{"formula": "Y2AgZn5", "sg": "Cmcm", "xc": "r²SCAN", "mean Bader charge (Y) [e]": 1.69, "mean Bader charge (Ag) [e]": -1.21, "mean Bader charge (Zn) [e]": -0.43}
{"formula": "Be3(AsO4)2", "sg": "C2/c, monoclinic", "xc": "r²SCAN", "mean Bader charge (Be) [e]": 1.77, "mean Bader charge (As) [e]": 2.90, "mean Bader charge (O) [e]": -1.39}
{"formula": "Al2SnOBr6", "sg": "P21/c", "xc": "r2SCAN+rVV10", "mean Bader charge (Al) [e]": 2.45, "mean Bader charge (Sn) [e]": 1.21, "mean Bader charge (O) [e]": -1.74, "mean Bader charge (Br) [e]": -0.73}
{"formula": "HfNiAl2", "sg": "P4/mmm, tetragonal", "xc": "r²SCAN", "mean Bader charge (Hf) [e]": 0.60, "mean Bader charge (Ni) [e]": -2.02, "mean Bader charge (Al) [e]": 0.71}
{"formula": "Mn3Pd2Au3", "sg": "P-62m, hexagonal", "xc": "r²SCAN", "mean Bader charge (Mn) [e]": 0.94, "mean Bader charge (Pd) [e]": -0.65, "mean Bader charge (Au) [e]": -0.50}
{"formula": "CaYPt4In2", "sg": "P-6m2, hexagonal", "xc": "r²SCAN", "mean Bader charge (Ca) [e]": 1.41, "mean Bader charge (Y) [e]": 1.84, "mean Bader charge (Pt) [e]": -1.14, "mean Bader charge (In) [e]": 0.65}
{"formula": "C12H16S2", "sg": "Pc, monoclinic", "xc": "r2SCAN+rVV10", "mean Bader charge (C) [e]": -0.11, "mean Bader charge (H) [e]": 0.03, "mean Bader charge (S) [e]": 0.40}
{"formula": "AuAsO4", "sg": "Cc", "xc": "r2SCAN+rVV10", "mean Bader charge (Au) [e]": 1.29, "mean Bader charge (As) [e]": 2.74, "mean Bader charge (O) [e]": -1.01}
{"formula": "spinel CdCr2S4", "xc": "r²SCAN", "mean Bader charge (Cd) [e]": 0.94, "mean Bader charge (Cr) [e]": 1.43, "mean Bader charge (S) [e]": -0.95}
{"formula": "TiNbI6", "sg": "C2/m, monoclinic", "xc": "r2SCAN+U+rVV10", "mean Bader charge (Ti) [e]": 1.59, "mean Bader charge (Nb) [e]": 1.44, "mean Bader charge (I) [e]": -0.51}
{"formula": "Y2CuAu", "sg": "Amm2, orthorhombic", "xc": "r²SCAN", "mean Bader charge (Y) [e]": 1.63, "mean Bader charge (Cu) [e]": -1.31, "mean Bader charge (Au) [e]": -1.94}
{"formula": "K2MgSiO4", "sg": "Pca2_1, orthorhombic", "xc": "r²SCAN", "mean Bader charge (K) [e]": 0.84, "mean Bader charge (Mg) [e]": 1.74, "mean Bader charge (Si) [e]": 3.30, "mean Bader charge (O) [e]": -1.68}
{"formula": "Ca2Rh2Zn", "sg": "Immm, orthorhombic", "xc": "r²SCAN", "mean Bader charge (Ca) [e]": 1.31, "mean Bader charge (Rh) [e]": -1.27, "mean Bader charge (Zn) [e]": -0.09}
{"formula": "RbLiCeCl6", "sg": "P-31c", "xc": "r2SCAN+rVV10", "mean Bader charge (Rb) [e]": 0.89, "mean Bader charge (Li) [e]": 0.92, "mean Bader charge (Ce) [e]": 2.22, "mean Bader charge (Cl) [e]": -0.67}
{"formula": "RaHI", "sg": "P4/nmm, tetragonal", "xc": "r2SCAN+rVV10", "mean Bader charge (Ra) [e]": 1.50, "mean Bader charge (H) [e]": -0.73, "mean Bader charge (I) [e]": -0.77}
{"formula": "CaY2Ir2", "sg": "P4/mbm", "xc": "r²SCAN", "mean Bader charge (Ca) [e]": 1.18, "mean Bader charge (Y) [e]": 1.61, "mean Bader charge (Ir) [e]": -2.19}
{"formula": "Sr2Ir", "sg": "C2/m", "xc": "r²SCAN", "mean Bader charge (Sr) [e]": 1.11, "mean Bader charge (Ir) [e]": -2.22}
{"formula": "CaZrO3", "sg": "R3c", "xc": "r²SCAN", "mean Bader charge (Ca) [e]": 1.59, "mean Bader charge (Zr) [e]": 2.65, "mean Bader charge (O) [e]": -1.41}
{"formula": "Ba3PbV4O14", "sg": "P-1, triclinic", "xc": "r²SCAN", "mean Bader charge (Ba) [e]": 1.68, "mean Bader charge (Pb) [e]": 1.51, "mean Bader charge (V) [e]": 2.23, "mean Bader charge (O) [e]": -1.10}
{"formula": "LuV2O6", "sg": "P-1, triclinic", "xc": "r2SCAN+U", "mean Bader charge (Lu) [e]": 2.27, "mean Bader charge (V) [e]": 2.28, "mean Bader charge (O) [e]": -1.14}
{"formula": "RbCoCr2O8", "sg": "P-1, triclinic", "xc": "r2SCAN+U", "mean Bader charge (Rb) [e]": 0.92, "mean Bader charge (Co) [e]": 1.64, "mean Bader charge (Cr) [e]": 2.20, "mean Bader charge (O) [e]": -0.87}
{"formula": "GdCCl", "sg": "C2/m, monoclinic", "xc": "r2SCAN+rVV10", "mean Bader charge (Gd) [e]": 1.84, "mean Bader charge (C) [e]": -1.09, "mean Bader charge (Cl) [e]": -0.75}
{"formula": "Cu2InCl6", "sg": "C2/c, monoclinic", "xc": "r2SCAN+U+rVV10", "mean Bader charge (Cu) [e]": 0.80, "mean Bader charge (In) [e]": 1.74, "mean Bader charge (Cl) [e]": -0.56}
{"formula": "CaY3Ti4O12", "sg": "P1, triclinic", "xc": "r2SCAN+U", "mean Bader charge (Ca) [e]": 1.59, "mean Bader charge (Y) [e]": 2.23, "mean Bader charge (Ti) [e]": 2.12, "mean Bader charge (O) [e]": -1.40}